First-principles data

Formula	Space group	Functional	Field gradient Vzz (Rb) [×10²¹ V/m²]	Field gradient's asymmetry (Rb)	Quadrupole coupling size (Rb) [MHz]	Highest NQR line (Rb) [MHz]	Field gradient Vzz (Na) [×10²¹ V/m²]	Field gradient's asymmetry (Na)
InNaRb2Sb2	Ibam, no. 72	r2SCAN+rVV10	-2.16	0.16	6.96	3.50	0.61	0.25